Calculated properties

When Hg3BeTe4 in P-43m is calculated with r2SCAN+rVV10, the unit cell volume (8 atoms) is 249.5 Å³.
We ran r²SCAN on D019 Co3W in P63/mmc, #194 and found that its unit cell volume (8 atoms) is 92.00 Å³.